Computed values

[DFT (r2SCAN)] Ba2CuSn3 (Fmmm): interband ε2 (0.5 eV) = 24, interband ε2 (0.75 eV) = 17, interband ε2 (1 eV) = 16, interband ε2 (1.25 eV) = 15, interband ε2 (1.5 eV) = 20, interband ε2 (2 eV) = 17
[DFT (r2SCAN)] Cu1 In4 Pt1 (P4/mmm): interband ε2 (3 eV) = 9.3, interband ε2 (5 eV) = 4.3
[DFT (r2SCAN)] Ni6 Sn1 Zr1 (P4/mmm): interband ε2 (0.5 eV) = 12, interband ε2 (0.75 eV) = 45, interband ε2 (1 eV) = 73, interband ε2 (1.25 eV) = 50, interband ε2 (1.5 eV) = 45, interband ε2 (2 eV) = 22
[DFT (r2SCAN)] Al2 Cu1 Ni3 Zr2 (P3m1): interband ε2 (3 eV) = 16, interband ε2 (5 eV) = 9.3
[DFT (r2SCAN)] B2 Ca1 Pd7 Sr2 (R3̄m): interband ε2 (3 eV) = 9.2, interband ε2 (5 eV) = 5.5
[DFT (r2SCAN)] Pd5 Sn2 Y1 (Immm): interband ε2 (3 eV) = 14, interband ε2 (5 eV) = 7.1
[DFT (r2SCAN)] Ca1 Pd1 Rh1 Y1 (P4mm): interband ε2 (0.5 eV) = 120, interband ε2 (0.75 eV) = 84, interband ε2 (1 eV) = 39, interband ε2 (1.25 eV) = 24, interband ε2 (1.5 eV) = 17, interband ε2 (2 eV) = 9.7
[DFT (r2SCAN)] Sc2 Y1 Zr1 (Amm2): interband ε2 (3 eV) = 11, interband ε2 (5 eV) = 4.8
[DFT (r2SCAN)] La1 Mg6 Sr1 (Amm2): interband ε2 (3 eV) = 7.6, interband ε2 (5 eV) = 3.3
[DFT (r2SCAN)] P1 Ru1 Ti1 (P6̄2m): interband ε2 (0.5 eV) = 58, interband ε2 (0.75 eV) = 37, interband ε2 (1 eV) = 26, interband ε2 (1.25 eV) = 26, interband ε2 (1.5 eV) = 25, interband ε2 (2 eV) = 26
[DFT (r2SCAN)] Ag2 Rh1 Zn3 (Cmmm): interband ε2 (3 eV) = 10, interband ε2 (5 eV) = 5.9
[DFT (r2SCAN)] Ge1 In3 Sr2 (Pmm2): interband ε2 (3 eV) = 13, interband ε2 (5 eV) = 4.7
[DFT (r2SCAN)] ordered NbGa₁.₅Al₁.₅ (P4̄m2): interband ε2 (0.5 eV) = 10, interband ε2 (0.75 eV) = 10, interband ε2 (1 eV) = 11, interband ε2 (1.25 eV) = 12, interband ε2 (1.5 eV) = 21, interband ε2 (2 eV) = 23
[r²SCAN+rVV10] Ge3 Se4 Te1 Y8 (R3̄m): interband ε2 (0.5 eV) = 7.5, interband ε2 (0.75 eV) = 1.6, interband ε2 (1 eV) = 3.2, interband ε2 (1.25 eV) = 5.8, interband ε2 (1.5 eV) = 8.0, interband ε2 (2 eV) = 9.4
[DFT (r2SCAN)] Ge3 Nb1 Pd2 (Pmc2₁): interband ε2 (0.5 eV) = 33, interband ε2 (0.75 eV) = 40, interband ε2 (1 eV) = 33, interband ε2 (1.25 eV) = 29, interband ε2 (1.5 eV) = 24, interband ε2 (2 eV) = 20
[DFT (r2SCAN)] Cu2 Ga1 Ti1 (Fm3̄m): interband ε2 (3 eV) = 10, interband ε2 (5 eV) = 9.5